Computed values

Q: What does r2SCAN+rVV10 give for the (111) face of Cs₂TlYBr₆ (cesium thallium yttrium bromide) [Fm3̄m]?
A: The surface energy is 0.15 J/m2.

Task: estimate the r2SCAN+rVV10 result for SrPbO2 [P21/m].
Answer: formation energy -2.10 eV/atom

Q: What does r2SCAN give for the Nb-Fe-Co compound NbFeCo₂ [P4/mmm]?
A: The elastic constant (C11) is 317 GPa, the elastic constant (C12) is 106 GPa, the elastic constant (C13) is 135 GPa, the elastic constant (C33) is 299 GPa, the elastic constant (C44) is 113 GPa and the elastic constant (C66) is 70.1 GPa.

Q: What does r2SCAN give for the Y-Rh-Ag-Al compound Y₂RhAgAl₄ [Amm2]?
A: The shear modulus is 52.4 GPa, the Young's modulus is 132 GPa, the Poisson ratio is 0.26, the density is 5.36 g/cm³, the hydrostatic bulk modulus is 89.1 GPa and the universal anisotropy index is 0.73.

Task: estimate the HSE06 result for LuAgTe₂ (lutetium silver telluride) [P4̄2₁m].
Answer: theoretical band gap 1.45 eV

Q: What does HSE06 give for La6BiSb3As2 [C2/m]?
A: The theoretical band gap is 0.00 eV.

Q: What does HSE06 give for the (001) face of Ta-W-Mo compound TaW₅Mo₆ [Immm] (13.4 Å thick layer)?
A: The theoretical band gap is 0.00 eV.

Q: What does r2SCAN give for AlGeLi₃O₅ [Pna2₁] (remark: signs depend on the cell's orientation)?
A: The piezoelectric stress coefficient (e15) is -0.23 C/m², the piezoelectric stress coefficient (e24) is -0.27 C/m², the piezoelectric stress coefficient (e31) is -0.35 C/m², the piezoelectric stress coefficient (e32) is -0.37 C/m² and the piezoelectric stress coefficient (e33) is 1.05 C/m².

Q: What does r2SCAN with HSE06 band edges give for Zr_Lu in LuBiO₃ (lutetium bismuth oxide) [C2/c] (4c (0.25, 0.25, 0))?
A: The zero phonon line (hole capture at charge 0) is 3.26 eV, the relaxation energy (hole capture at charge 0) is 1.54 eV, the mean phonon energy (hole capture at charge 0) is 28 meV, the lower bound on the Huang Rhys factor (hole capture at charge 0) is 55.3, the classical barrier to nonradiative capture (hole capture at charge 0) is 0.48 eV and the emission peak if radiative (hole capture at charge 0) is 1.73 eV.

Q: What does r2SCAN give for CaTi₂N₃ (calcium titanium nitride) [Immm]?
A: The density is 4.55 g/cm³, the cohesive energy is 5.92 eV/atom and the states at Fermi level is 0.304 per eV per atom.

Q: What does SOGGA11 give for the W-Nb compound W₄Nb₃ [R3m]?
A: The volume is 16.7 Å³/atom.

Task: estimate the RPA@r2SCAN result for the Pt-Ir compound PtIr₂ [P3̄m1] (remark: doubtful: it includes the strain energy of another functional's geometry).
Answer: formation energy 0.05 eV/atom

Task: estimate the r2SCAN+U+rVV10 shifted to the HSE06 gap result for KNpVBr₆ (potassium neptunium vanadium bromide) [P3̄1c].
Answer: refractive index at 589 nm (across c) 1.81 and refractive index at 589 nm (along c) 1.76

Q: What does OFR2 give for Ga substituting for In in Pt4Pd5In4 [P-1] (1 in 8) (remark: doubtful: it includes the strain energy of another functional's geometry)?
A: The substitution energy is -0.06 eV.

Task: estimate the r2SCAN+rVV10 result for CaPb2I6 [R-3m].
Answer: field gradient Vzz (Ca) 0.37 ×10²¹ V/m², field gradient's asymmetry (Ca) 0.00, quadrupole coupling size (Ca) 0.365 MHz, highest NQR line (Ca) 0.078 MHz, field gradient Vzz (Pb) 1.05 ×10²¹ V/m² and field gradient's asymmetry (Pb) 0.00

Task: estimate the HSE06 result for Hf2SnO [Cc].
Answer: density of states within about 0.2 eV of the Fermi level 0.177 states/eV per atom, shear modulus (Hill average) 52.41 GPa, Young's modulus (Hill average) 139.3 GPa, Poisson's ratio (Hill average) 0.329, longitudinal speed of sound in a polycrystal 4.285 km/s and transverse speed of sound in a polycrystal 2.162 km/s

Task: estimate the r2SCAN result for InGaF₆ (indium gallium fluoride) [R3̄].
Answer: electron Frohlich coupling 3.39, electron polaron binding 177 meV, electron polaron mass 1.1 m_e and mean longitudinal polar phonon 50 meV

Q: What does r2SCAN+rVV10 give for neutral V_Sb in BiSbTe₃ [R3m] (at the Sb-rich extreme)?
A: The formation energy is 1.14 eV.

Q: What does r2SCAN+rVV10 give for a tetragonal HfO₂(100)/TiO₂(110) [P4₂/mnm] stack?
A: The work of separation is 1.47 J/m², the shortest distance across is 1.73 Å and the interface dipole is -1.46 eV.

Task: estimate the r2SCAN result for La2MgZn4Al3 [P-4m2].
Answer: colour CIELAB (L*) 81, colour CIELAB (a*) 1, colour CIELAB (b*) 0.00 and colour CIELAB (C*) 1

Q: What does r2SCAN with spin–orbit coupling give for CdSTe₄Zn₄ [Imm2]?
A: The valence spin splitting is 0.00 meV, the conduction spin splitting is 0.00 meV and the conduction spin splitting coefficient α is 0.10 eV Å.

Task: estimate the r2SCAN+rVV10 result for C12H24N2O6S2V [P1].
Answer: bulk modulus 15 GPa

Q: What does r2SCAN with HSE06 band edges give for V_Ta in M'-LuO₄Ta (growth conditions giving the lowest defect formation energy) (remark: further charges may be stable)?
A: The formation energy with Fermi level at valence band top (charge +3) is 3.25 eV, the formation energy with Fermi level at valence band top (charge 0) is 6.08 eV, the formation energy with Fermi level at valence band top (charge -1) is 8.23 eV, the formation energy with Fermi level at valence band top (charge -2) is 11.13 eV, the formation energy with Fermi level at valence band top (charge -3) is 13.99 eV and the formation energy with Fermi level at valence band top (charge -4) is 16.52 eV.

Task: estimate the r2SCAN result for ErCo2Zn2C [P4/mmm].
Answer: volume 13.1 Å³/atom